First-principles data

tetragonal Pr₂MgSnO₆ (#123) was studied in PBEsol, where its conventional cell volume (Z = 1) equals 123.7 Å³.

BeZn3Te4 (P-43m) was studied in r2SCAN, where its conventional cell volume (Z = 1) equals 216.1 Å³ and its volume per atom equals 27.01 Å³.

Within MACE-MPA-0 (machine-learned potential), orthorhombic Tl₂Cu₂SnS₄ (#72) is found to have a conventional cell volume of 859.7 Å³ and a number of formula units Z of 4.

orthorhombic LaGa₂Al₂ (#69) was studied in r2SCAN, where its conventional cell volume (20 atoms) equals 405.7 Å³.

Within r2SCAN, orthorhombic CuAuMg₆Zn₄ (#44) is found to have a conventional cell volume (24 atoms) of 408.7 Å³.

Within r2SCAN, orthorhombic Na₅Sb (#59) is found to have a conventional cell volume of 391.2 Å³ and a number of atoms in the cell of 12.

Within PBE, rock-salt LaS (#225) is found to have a conventional cell volume (8 atoms) of 204.1 Å³.

Within HSE06, tetragonal Mg₈ZnV₆O₂₄ (#82) is found to have a conventional cell volume of 890.0 Å³ and a number of formula units Z of 2.

orthorhombic La₃ScS₄ (#65) was studied in r2SCAN+SOC, where its conventional cell volume (16 atoms) equals 377.3 Å³.

LuScMn2Ru2Si4 (C222) was studied in HSE06, where its conventional cell volume equals 314.8 Å³, its number of atoms in the cell equals 20 and its volume per atom equals 15.74 Å³.

Within r2SCAN, hexagonal LuNiGa (#187) is found to have a conventional cell volume (Z = 1) of 51.98 Å³.

Within SevenNet-0 (machine-learned potential), rhombohedral SnCdTe₂ (#166) is found to have a conventional cell volume (hexagonal axes) of 368.3 Å³ and a number of formula units Z of 3.

Ir2CuNi (I-4m2) was studied in PBEsol, where its conventional cell volume equals 100.1 Å³ and its number of atoms in the cell equals 8.

Within r2SCAN, trigonal BaNiBiO₆ (#149) is found to have a conventional cell volume (9 atoms) of 138.4 Å³.

Within r2SCAN, trigonal Sn₃ZnS₄ (#156) is found to have a conventional cell volume of 244.7 Å³ and a number of atoms in the cell of 8.

Within PET-MAD-S 1.6 (machine-learned potential), monoclinic AgCu₅Sn₂ (#6) is found to have a conventional cell volume of 119.0 Å³, a number of formula units Z of 1 and a volume per atom of 14.87 Å³.

Within r2SCAN+rVV10, cubic SnIr₂Te₄ (#227) is found to have a conventional cell volume (Z = 8) of 1556 Å³.

Within MACE-MPA-0 (machine-learned potential), tetragonal CaMgGa₃ (#119) is found to have a conventional cell volume (Z = 2) of 213.5 Å³.

Within BEEF-vdW, tetragonal V₅Zn₂Al (#139) is found to have a conventional cell volume (Z = 2) of 221.7 Å³.

Within HSE06, rhombohedral BaAu₃Si (#160) is found to have a conventional cell volume (hexagonal axes, Z = 3) of 350.7 Å³.

Within PBEsol, hexagonal Mo₂Ni₃Ge (#194) is found to have a conventional cell volume of 146.9 Å³ and a number of formula units Z of 2.

tetragonal ScNiCu (#107) was studied in PBEsol, where its conventional cell volume equals 83.84 Å³, its number of atoms in the cell equals 6 and its volume per atom equals 13.97 Å³.

triclinic Sc₅MoN₆ (#2) was studied in r2SCAN, where its conventional cell volume (24 atoms) equals 265.2 Å³.

Within PBEsol, rutile (TiO₂) is found to have a conventional cell volume of 62.30 Å³, a number of atoms in the cell of 6 and a volume per atom of 10.38 Å³.

monoclinic TiS₃ (#11) was studied in BLYP (remark: it relaxed far from the starting structure), where its conventional cell volume (8 atoms) equals 257.6 Å³ and its volume per atom equals 32.20 Å³.

Within r2SCAN, tetragonal Si₂₄O₄₈(O₂) (#123) is found to have a conventional cell volume of 1686 Å³, a number of formula units Z of 1 and a volume per atom of 22.79 Å³.

triclinic Ba₂LaRuO₆ (#2) was studied in vdW-DF-cx, where its conventional cell volume (10 atoms) equals 155.8 Å³.

tetragonal Ni₅SbS₂ (#139) was studied in r2SCAN, where its conventional cell volume equals 237.4 Å³ and its number of atoms in the cell equals 16.

Within HSE06+D3, CdN3 (P21/c) is found to have a conventional cell volume of 246.9 Å³ and a number of atoms in the cell of 16.

Within r2SCAN0, trigonal Sr₂₄Hf₅SbO₃₆ (#147) is found to have a conventional cell volume (Z = 1) of 1024 Å³.

Within PBE, antifluorite Li2Se (Fm-3m) is found to have a conventional cell volume (12 atoms) of 216.5 Å³.

Within r2SCAN+rVV10, ZrSn2SSe5 (P3m1) is found to have a conventional cell volume of 231.4 Å³, a number of atoms in the cell of 9 and a volume per atom of 25.71 Å³.